Simulation summary

compound, symmetry, method, remark, result
MgZn4Te5, R3m, PBEsol, -, "unit cell volume (hexagonal axes, 30 atoms) 867.7 Å³; volume per atom 28.92 Å³"
CsTa3O6(SeO3)2, P-3m1, MS2, -, unit cell volume 286.2 Å³; number of formula units Z 1
SbS, P-3m1, LDA, doubtful: it relaxed to a cell whose proportions differ from the given one's by over 8%, unit cell volume 289.1 Å³; number of atoms in the cell 12; volume per atom 24.09 Å³
In3Te2S, P-3m1, r2SCAN, -, unit cell volume 165.7 Å³; number of formula units Z 1
ZrWMo2Si8, P4/mmm, r²SCAN+SOC, -, unit cell volume (Z = 1) 169.1 Å³
Y2ZrCu3, P-3m1, PET-OMat-S (machine-learned potential), -, unit cell volume (6 atoms) 117.9 Å³
Lu4ScGa5, P4/mmm, PET-OMat-S (machine-learned potential), -, unit cell volume (Z = 1) 208.9 Å³
GaAlP2, P3m1, rSCAN, -, unit cell volume 82.11 Å³; number of formula units Z 1
YbIn2P2, R-3m, r2SCAN, -, unit cell volume (hexagonal axes) 364.5 Å³; number of formula units Z 3; volume per atom 24.30 Å³
AuAg4, I4/m, PBEsol, -, unit cell volume (Z = 2) 166.9 Å³
Pb5S2SeTe2, R3m, LDA, -, unit cell volume (hexagonal axes) 874.4 Å³; number of formula units Z 3
La2Ni2O5, C2/c, r2SCAN, -, unit cell volume 453.6 Å³; number of formula units Z 4
In2Ga3P2As3, Cm, PBE+D3(BJ), -, unit cell volume (20 atoms) 481.2 Å³; volume per atom 24.06 Å³
KBa2VO5, I4/mcm, r²SCAN+rVV10, -, unit cell volume 621.0 Å³; number of atoms in the cell 36; volume per atom 17.25 Å³
Ti4Y2O9, R3, MACE-MPA-0 (machine-learned potential), -, "unit cell volume (hexagonal axes, Z = 3) 511.1 Å³; volume per atom 11.36 Å³"
Ba3IrO5, P4bm, r2SCAN, -, unit cell volume (18 atoms) 329.0 Å³